Computed values

WC gives CsIrS2 in P63/mmc (remark: doubtful: it includes the strain energy of another functional's geometry) a heat of formation of -0.74 eV/atom.
r2SCAN gives tetragonal indium molybdenum oxide In$_{2}$MoO$_{6}$ in P4$_{2}$/mnm a heat of formation of -1.89 eV/atom.
LDA predicts that rhombohedral potassium lutetium niobium oxide KLu$_{2}$NbO$_{6}$ in R3 (remark: doubtful: it includes the strain energy of another functional's geometry) has a heat of formation of -3.30 eV/atom.
PBEsol predicts that tetragonal Ga$_{3}$P$_{2}$As in I-4m2 has a heat of formation of -0.37 eV/atom.
r2SCAN gives triclinic NaSr$_{2}$Y(CN$_{2}$)$_{4}$ in P-1 a heat of formation of -0.88 eV/atom.
r2SCAN gives monoclinic CaHfGeO$_{5}$ in C2/c a heat of formation of -3.01 eV/atom.
r2SCAN+rVV10 gives orthorhombic potassium tin phosphide K$_{2}$SnP$_{2}$ in Ibam a heat of formation of -0.47 eV/atom.
LDA gives monoclinic Nb$_{4}$S$_{6}$TeSe in Pm (remark: doubtful: it includes the strain energy of another functional's geometry) a heat of formation of -1.14 eV/atom.